Simulation summary

DFT (r2SCAN) run on MnCr2Se4 in No. 12, temp. 600 K finished: lattice thermal conductivity along the a axis = 1.4 W/m·K, b-axis lattice thermal conductivity = 2.9 W/m·K, lattice thermal conductivity along the c axis = 2.1 W/m·K
r2SCAN+rVV10 run on wurtzite AlSb in P63mc, at 600 K finished: lattice heat conductivity = 18 W/m·K, lattice thermal conductivity without isotope scattering = 18 W/m·K, lattice thermal conductivity κL for 100 nm grains = 8.5 W/m·K, lattice contribution to the thermal diffusivity = 13 mm²/s, heat capacity at constant volume (Cv) = 1.39 MJ/(m³ K), anharmonic phonon linewidth as a percentage of phonon frequency (weighted by heat capacity) = 0.68
DFT (r2SCAN) run on HfO2 in No. 61, temp. 600 K finished: lattice thermal conductivity along the a axis = 5.9 W/m·K, b-axis lattice thermal conductivity = 5.4 W/m·K, lattice thermal conductivity along the c axis = 4.8 W/m·K
r2SCAN+rVV10 run on Mn2TeS6 in No. 12, temp. 300 K finished: lattice heat conductivity = 9.8 W/m·K, lattice thermal conductivity without isotope scattering = 9.9 W/m·K, lattice thermal conductivity κL for 100 nm grains = 5.8 W/m·K, lattice contribution to the thermal diffusivity = 5.4 mm²/s, heat capacity at constant volume (Cv) = 1.81 MJ/(m³ K), anharmonic phonon linewidth as a percentage of phonon frequency (weighted by heat capacity) = 1.1